rhombohedral Nb₂Mn₃Si (R3̄m) | PBEsol (remark: another spin order may be lower) | total magnetic moment per formula unit 2.68 μB
rhombohedral Rb₄Ce₃BiTe₈ (R3̄m) | r2SCAN+rVV10 | net moment 3.00 μB per formula unit
tetragonal PdCrO₄ (I4₁md) | HISS | magnetic moment 2.00 μB/formula unit
cubic VIr₂Ga (Fm3̄m) | r2SCAN+SOC (remark: other calculations of this phase find no net moment) | net moment 1.95 μB/formula unit
Mg12Se2S21 (P3) | HSE06 | total spin moment per formula unit 0.00 μB
hexagonal ScNi₅ (P6/mmm) | r2SCAN | net moment 1.85 μB per formula unit
orthorhombic FeCo₂Mn (Pmmm) | PBE (remark: another spin order may be lower) | net moment 2.80 μB/formula unit
orthorhombic Ba₄Ir₃O₁₀ (Cmce) | r2SCAN (remark: the magnetic order is undecided) | net magnetic moment per formula unit 1.00 μB